Ag₂HgS₄Sn in I4̄2m by HSE06 -> cell volume 398.2 Å³, number of atoms in the cell 16
BiO₁₆Sb₃V₄ in P2 by r²SCAN -> conventional cell volume (Z = 1) 317.3 Å³
Ba₂Ca₇Mg₂Sr in I4mm by PBEsol -> volume of the conventional unit cell 985.3 Å³, number of atoms in the cell 24
Cl₁₈Nb₆ScTl₂ in R3̄ by r²SCAN -> unit-cell volume (hexagonal axes) 1894 Å³, number of atoms in the cell 81, volume per atom 23.38 Å³
ordered Ge₀.₇₅Si₀.₂₅O₂ in Immm by r²SCAN -> unit cell volume 214.1 Å³, number of atoms in the cell 24
CuGaTi₂ in P4/mmm by PET-OMAD-S (machine-learned potential) -> conventional cell volume (Z = 1) 57.77 Å³
O₄SbTa in Pnna by MACE-MPA-0 (machine-learned potential) -> unit cell volume 342.6 Å³, number of formula units Z 4
Mo by PBEsol -> volume of the unit cell 30.86 Å³, number of atoms in the cell 2, volume per atom 15.43 Å³
FeVS2Te2 in Cm by PBE+D3(BJ) -> cell volume (Z = 2) 226.4 Å³, volume per atom 18.86 Å³
BaCuZn2 in R-3m by r²SCAN -> unit cell volume (hexagonal axes) 281.1 Å³, number of atoms in the cell 12
Ga₄Sc₂Y in Immm by r²SCAN -> unit-cell volume (14 atoms) 285.6 Å³, volume per atom 20.40 Å³
Li₃O₂Tl in C2/m by r2SCANh -> unit cell volume 299.0 Å³, number of formula units Z 4
GeO₄Pb in Cmmm by SevenNet-0 (machine-learned potential) -> unit cell volume (Z = 2) 145.1 Å³, volume per atom 12.09 Å³
BN₂Sc in P2/m by PBEsol -> unit-cell volume 118.8 Å³, number of formula units Z 3
Pt₂Re₂Se₅Te₃ in P3m1 by r2SCAN+rVV10 (remark: doubtful) -> volume of the conventional unit cell (12 atoms) 277.3 Å³
AlLa₃O in Pm3̄m by MACE-MPA-0 (machine-learned potential) -> unit cell volume (5 atoms) 127.0 Å³
Sn in Cmcm by GFN1-xTB (tight binding) -> cell volume 892.6 Å³, number of atoms in the cell 24
gillespite (BaFeO₁₀Si₄) by rVV10 -> volume of the unit cell (64 atoms) 937.0 Å³
MgS₄V₂ in Pnnm by r²SCAN -> cell volume 230.4 Å³, number of atoms in the cell 14
ZrIr4Ga in F-43m by SevenNet-l3i5 (machine-learned potential) -> unit cell volume (Z = 4) 406.2 Å³
Ga₂InN₆Sc₃ in P3m1 by r2SCAN+SOC -> cell volume 131.1 Å³, number of formula units Z 1, volume per atom 10.93 Å³
β-Pt₂Si by PBE -> unit cell volume (9 atoms) 133.8 Å³
Ni₃S₂Sc₂ in R3̄m by LDA -> unit cell volume (hexagonal axes, Z = 3) 294.1 Å³
bcc In by PBE -> cell volume V 55.74 Å³, number of atoms in the cell 2